CdSiPAs (Cc)
functional: PBEsol
unit-cell volume: 355.4 Å³
number of formula units Z: 4
volume per atom: 22.21 Å³

CaMgCd2Al2 (P-3m1)
functional: r2SCAN
conventional cell volume (6 atoms): 134.2 Å³

Li5InO4 (P2/m)
functional: PBEsol
unit cell volume: 91.36 Å³
number of formula units Z: 1

RbAgF2 (R-3m)
functional: r2SCAN
unit cell volume (hexagonal axes, Z = 3): 296.6 Å³

BaBiPO6 (P312)
functional: r2SCAN+D3(BJ)
unit-cell volume: 130.3 Å³
number of atoms in the cell: 9
volume per atom: 14.47 Å³

beta-brass (ZnCu) (Pm-3m)
functional: LDA
cell volume V: 23.79 Å³
number of formula units Z: 1
volume per atom: 11.90 Å³

CoCu3Sn6 (P3m1)
functional: MACE-MPA-0 (machine-learned potential)
cell volume (10 atoms): 206.0 Å³
volume per atom: 20.60 Å³

In5Al2SbAs6 (Imm2)
functional: PET-OMAD-S+D3(BJ) (machine-learned potential)
unit cell volume (Z = 2): 743.8 Å³
volume per atom: 26.56 Å³

TiTc2Se (P4/nmm)
functional: r2SCAN
conventional cell volume (8 atoms): 135.5 Å³
volume per atom: 16.94 Å³

Rn (Im-3m)
functional: PET-MAD-S 1.6+D3(BJ) (machine-learned potential)
volume of the unit cell (2 atoms): 139.0 Å³

ScCr3As3 (P6_3/mmc)
functional: r2SCAN+rVV10
conventional cell volume (Z = 2): 245.3 Å³

Ag2ZnO4 (I4_1/a)
functional: PET-OMat-S+D3(BJ) (machine-learned potential)
unit-cell volume (28 atoms): 326.1 Å³

La2MnTcO6 (P2_1/c)
functional: r2SCAN+U
volume of the unit cell (Z = 2): 260.4 Å³
volume per atom: 13.02 Å³

skutterudite RhAs3
functional: r2SCAN
unit cell volume: 614.1 Å³
number of formula units Z: 8

Ba2HgP2 (I4/mmm)
functional: HSE06
unit cell volume: 356.1 Å³
number of atoms in the cell: 10

Na2HfWO6 (C2)
functional: PBE
unit cell volume (Z = 2): 282.1 Å³